Simulation summary

compound; symmetry; system; theory; result
rhombohedral Sr3LaMg8; No. 160; -; r²SCAN; "11 component of the elastic stiffness tensor in Voigt notation 57.4 GPa; 12 component of the elastic stiffness tensor in Voigt notation 17.8 GPa; 13 component of the elastic stiffness tensor in Voigt notation 14.2 GPa; 33 component of the elastic stiffness tensor in Voigt notation 60.0 GPa; 44 component of the elastic stiffness tensor in Voigt notation 17.8 GPa; 14 component of the elastic stiffness tensor in Voigt notation -4.1 GPa"
Zr3CuAu2Al3; P-62m; -; r²SCAN; "reflectance at 450 nm 58 %; reflectance at 550 nm 54 %; reflectance at 633 nm 57 %; reflectance at 650 nm 56 %"
brownmillerite-type Sr2In2O5; -; -; GW (G₀W₀@r2SCAN); "calculated minimum vertical gap between the valence and conduction bands 2.84 eV; quasiparticle residue at the top of the valence band 0.77; Z factor at the conduction band edge 0.83; calculated band gap in the presence of spin-orbit coupling 2.84 eV; calculated SOC-corrected minimum direct gap 2.84 eV"
trigonal RbKUCl6; No. 163; -; r2SCAN+U shifted to the HSE06 gap; "ordinary-ray index of refraction at a wavelength of 589 nm 1.61; RI at 589 nm (along c) 1.60"
trigonal Ru3Cu2Ag; No. 156; using the Ru3Ir2Ag cell parameters; LDA (VWN); net magnetization 0.0 μ_B/atom
rhombohedral BaLa2Rh; No. 166; -; r²SCAN; "magnitude of the La quadrupole coupling constant 15.7 MHz; highest La NQR frequency 3.37 MHz"
Cs2ZnSi; Cmcm; -3% biaxial strain in the (001) plane, other dimensions held; HSE06; "calculated E_g^dir 0.988 eV; hole effective mass m_h* harmonically averaged over directions 0.570 m₀; ΔE vs. the undeformed cell 7.778 meV/atom; mean in-plane stress σ_∥ (positive = tensile) -1.164 GPa"
tetragonal ThCu4Al8; No. 139; -; r²SCAN; "thorium 6d density of states at the Fermi energy per eV per thorium atom 0.64; thorium 5f density of states at the Fermi energy per eV per thorium atom 0.52; copper 3d density of states at the Fermi energy per eV per copper atom 0.10; aluminum 3p density of states at the Fermi energy per eV per aluminum atom 0.20"
orthorhombic Ni2PaTeO8; No. 65; -; r2SCAN+U; "distance between the nearest tellurium and oxygen atoms 1.90 Å; distance between the nearest nickel and oxygen atoms 1.96 Å; distance between the nearest protactinium and oxygen atoms 2.01 Å"
Sr3Ir2Ge3; Cmcm; -; r²SCAN; "Drude plasma energy ħΩ_p 2.79 eV; rms Fermi velocity ⟨v_F²⟩^(1/2) 3.89 ×10⁵ m/s; λ × ρ_0 26.8 ×10⁻¹⁶ Ω m²; ω_p,min 1.42 eV; largest principal value of ω_p 3.99 eV; ρλ along the most favorable axis 13.6 ×10⁻¹⁶ Ω m²"
C16H20Mo6N6NiO22; P-1; -; r2SCAN+rVV10; "net magnetisation M of the isolated layer 2 μB per formula unit; single-layer thickness (outermost atoms, center to center) 11.65 Å; bulk interlayer spacing 9.41 Å; closest interlayer contact distance 1.95 Å"
FeScO3; P63/mmc; -; r2SCAN+U; electron band mass 2.90 m₀
(20-1)-oriented monoclinic C12H8FeN10 surface; No. 12; H-terminated, with H (out of NH), C, C (out of CH), H, a half-occupied layer of C, C, H (out of CH), N, N, N (out of NH), 2 C, 2 N and Fe beneath; r2SCAN+rVV10; surface energy σ 0.2 J/m²
Hf3Si5; Cmcm; -; r²SCAN; mean atomic volume 16 A^3/atom
Co3Si; I4/mcm; -; r²SCAN; "saturation magnetisation μ_0M_s 0.26 T; spin polarization of the density of states at the Fermi level -46 %"
monoclinic Ba3Cu6SiGe2; No. 15; -; PBEsol; "average DOS within approximately ±0.4 eV of the Fermi level 0.452 states/eV per atom; max. Γ phonon freq. (computed cell) 340.8 cm^-1; energy measured from that of the C2/m ordering with an unlike-pair fraction of 67% -0.026 meV/atom"